First-principles data

MnFe2Si (Fm-3m, no. 225) by r2SCAN (remark: the crystal is unstable) -> energy released on F2 uptake 9.90 eV per molecule